Task: estimate the HSE06 hybrid DFT result for InP2Tl [I-42d, no. 122].
Answer: calculated band gap 0.48 eV

Q: What does PET-MAD-S 1.6 (machine-learned potential) give for Ge4SSeTe2 [R3m] (R3m order with 30% unlike pairs)?
A: The bulk modulus is 31 GPa.

Q: What does r2SCAN+rVV10 give for BaZnAs2 [I4/mmm]?
A: The shear modulus is 36.5 GPa, the Young's modulus is 89.9 GPa, the Poisson ratio is 0.23, the density is 5.96 g/cm³, the hydrostatic bulk modulus is 55.6 GPa and the universal anisotropy index is 0.12.

Q: What does r2SCAN+rVV10 give for a freestanding sheet of AlCdCl4 [P-1, no. 2] (1 monolayer)?
A: The surface ionization energy is 6.72 eV.

Task: estimate the r2SCAN+U+rVV10 result for PbMgMn2Cl8 [P2/m].
Answer: magnetic moment 0.00 μB/atom

Q: What does HSE06 hybrid DFT give for AgCs3K2Sb2 [R-3m, no. 166] (ε_biax = -1.5% in the (0001) plane)?
A: The calculated smallest direct gap is 1.970 eV, the energy relative to the unstrained cell is 2.245 meV/atom and the mean in-plane stress, positive in tension is -0.586 GPa.

Q: What does r2SCAN+rVV10 give for GeNa2Se4U [P2/m, no. 10]?
A: The formation energy is -1.17 eV/atom.

Q: What does HSE06 hybrid DFT give for H interstitial at the interface between C49-TiSi2(010) and Si0.5Ge0.5(001) (impurity sheet density 1.62×10¹⁴ cm⁻²) (remark: an idealized interface; the same calculation in r2SCAN failed its lab check)?
A: The segregation energy (from the interior of Si0.5Ge0.5) is -1.85 eV, the segregation energy (from the interior of C49-TiSi2) is -1.04 eV, the partition energy (inside C49-TiSi2 less inside Si0.5Ge0.5) is -0.81 eV and the shift of the electron barrier (doped less clean) is 0.04 eV.